perovskite rubidium manganese trifluoride by PBE0 -> unit-cell volume 77.05 Å³, number of atoms in the cell 5, volume per atom 15.41 Å³
VSc2PO8 (I-4m2, #119) by GGA-PBEsol -> unit cell volume 265.3 Å³, number of formula units Z 2, volume per atom 11.05 Å³
Fe4PbSbO8 (P1, #1) by r²SCAN -> cell volume (14 atoms) 187.5 Å³, volume per atom 13.39 Å³
Rh2O3(II)-type indium(III) oxide by GGA-PBEsol -> unit-cell volume 246.9 Å³, number of formula units Z 4, volume per atom 12.34 Å³
In2MgSr2N4 (C2/m, #12) by r²SCAN -> volume of the conventional unit cell (Z = 4) 588.2 Å³
Rh4Mg3Ge (R-3m, #166) by r²SCAN -> unit cell volume (hexagonal axes) 342.0 Å³, number of atoms in the cell 24
CoMoNbTi (Imm2, #44) by SOGGA11 -> unit cell volume (Z = 2) 122.7 Å³
MnP-type PdGe (Pnma) by r²SCAN -> unit cell volume (Z = 4) 130.2 Å³
Hf31C16N16 (R3m, #160) by r²SCAN -> volume of the conventional unit cell (hexagonal axes) 2310 Å³, number of atoms in the cell 189
YCaS2 (P4/mmm, #123) by HSE -> unit cell volume (4 atoms) 86.53 Å³
cotunnite-type magnesium hydride by r²SCAN -> cell volume (12 atoms) 97.80 Å³, volume per atom 8.150 Å³
Bi4GeS8 (F-43m) by r²SCAN -> unit cell volume (Z = 4) 1452 Å³
ZrCaSrTe4 (P2/m, #10) by r²SCAN -> volume of the unit cell 260.2 Å³, number of formula units Z 1, volume per atom 37.17 Å³
SnAgY2 (Amm2, #38) by HSE03 -> volume of the conventional unit cell (8 atoms) 214.1 Å³
Tl2SeSO4F2 (Pm, #6) by r²SCAN -> unit cell volume (Z = 1) 192.6 Å³
wurtzite-derived magnesium germanium nitride by PET-OMat-S (machine-learned potential) -> unit cell volume 193.4 Å³, number of formula units Z 4, volume per atom 12.09 Å³
In4BiLa3O12 (Pm, #6) by GGA-PBEsol -> conventional cell volume (20 atoms) 277.7 Å³, volume per atom 13.88 Å³
Mg4CdS5 (R-3m) by HSEsol -> cell volume V (hexagonal axes) 532.5 Å³, number of formula units Z 3
Co2CaSiP (I4mm, #107) by GGA-PBEsol -> unit cell volume (Z = 2) 139.0 Å³
FeAgCo4 (Pmm2, #25) by GGA-PBEsol -> cell volume (6 atoms) 69.96 Å³
Ni31CoMo16 (Fmm2, #42) by r²SCAN -> cell volume 2308 Å³, number of atoms in the cell 192
Fe3CeB2 (Cmmm, #65) by r²SCAN -> volume of the unit cell (Z = 2) 138.5 Å³
GaHf2In3Pd6 (Cmmm, #65) by HSE12s -> unit cell volume 415.8 Å³, number of formula units Z 2
Ti4IrCu (P4/mmm) by MACE-MPA-0 (machine-learned potential) -> unit cell volume (Z = 1) 92.70 Å³, volume per atom 15.45 Å³